{"formula": "F5 Se2 Si1", "sg": "C2/m", "xc": "HSE06+D3(BJ)", "remark": "without LO-TO splitting", "highest zone-center phonon [cm⁻¹]": 838}
{"formula": "O4 W1 Zr1", "sg": "I4₁/amd", "xc": "r2SCAN+U", "bulk modulus [GPa]": 279}
{"formula": "NiSi₂(111) contact to Si(111) in the type-A epitaxial orientation, with germanium substituted for silicon at the interface", "case": "1.95·10¹⁴ at./cm²", "xc": "DFT-r2SCAN", "remark": "an idealized interface; this method failed its lab check", "energy relative to the main interface site (in place of Si, in the interior of NiSi2) [eV]": 0.48}
{"formula": "Th3AmO8", "sg": "R-3m", "xc": "DFT-r2SCAN", "electrons per atom (filled shells, Th 6d)": 1.3, "band centre from the valence band top (filled shells, Th 6d) [eV]": -3.76, "electrons per atom (filled shells, Th 5f)": 0.6, "band centre from the valence band top (filled shells, Th 5f) [eV]": -2.45, "electrons per atom (filled shells, Am 6d)": 1.3, "band centre from the valence band top (filled shells, Am 6d) [eV]": -3.59}
{"formula": "Al1 Cr1 F8 Na2", "sg": "Cmmm", "xc": "r2SCAN+U", "magnetisation [T]": 0.24}
{"formula": "Mn2 O8 V3", "sg": "C2/m", "xc": "r2SCAN+U", "largest spin moment within a sphere [μB]": 4.15}
{"formula": "F13 In1 Sb4", "sg": "I-4", "xc": "DFT-r2SCAN", "refractive indices for light polarised (across c)": 1.681, "refractive indices for light polarised (along c)": 1.713}
{"formula": "La2CrC2", "sg": "C2/m", "xc": "DFT-r2SCAN", "plasma frequency [eV]": 1.94, "rms Fermi velocity [×10⁵ m/s]": 2.78, "resistivity times mean free path [×10⁻¹⁶ Ω m²]": 38.5, "lowest plasma frequency [eV]": 1.04, "highest plasma frequency [eV]": 2.65, "resistivity times mean free path along best axis [×10⁻¹⁶ Ω m²]": 22.6}
{"formula": "As1 Sb1 Ti2 Zr2", "sg": "I4mm", "xc": "DFT-r2SCAN", "formation energy [eV per atom]": -0.89}
{"formula": "P2 Se6 Sn2", "sg": "P2₁/c", "xc": "HSE06+SOC", "undoped Seebeck coefficient with scattering by density of states (900 K) [μV/K]": -814}
{"formula": "Cr1 Ge3 Pr1", "sg": "P6₃/mmc", "xc": "DFT-r2SCAN", "plasma frequency [eV]": 2.13, "rms Fermi velocity [×10⁵ m/s]": 3.79, "resistivity times mean free path [×10⁻¹⁶ Ω m²]": 44.7, "lowest plasma frequency [eV]": 1.39, "highest plasma frequency [eV]": 2.42, "resistivity times mean free path along best axis [×10⁻¹⁶ Ω m²]": 34.8}
{"formula": "B1 Br2 O3 Rb1 Zn2", "sg": "R32", "xc": "DFT-r2SCAN", "highest phonon frequency [cm-1]": 1329, "highest longitudinal phonon frequency at gamma [cm-1]": 1311, "mean phonon frequency [cm-1]": 338, "Debye temperature of the mean phonon frequency [K]": 648, "widest phonon gap [cm-1]": 285, "zero point energy [meV/atom]": 62.8}